DFT results

Ruddlesden-Popper Sr2TiO4 (space group I4/mmm) by r2SCAN+rVV10 -> volume of the unit cell (Z = 2) 188.6 Å³
ScFeS3 (space group Pm-3m) by DFT-PBEsol -> volume of the unit cell 86.05 Å³, number of formula units Z 1